{"compound": "ScInSe3", "space_group": "R3m", "method": "r²SCAN+D3(BJ)", "C33 [GPa]": 49.58, "C44 [GPa]": 13.07, "Poisson's ratio (Voigt–Reuss–Hill average)": 0.271}
{"compound": "(001)-oriented Sc5Al3 surface", "space_group": "C2/m", "method": "r²SCAN", "γ_surf [J/m²]": 1.3}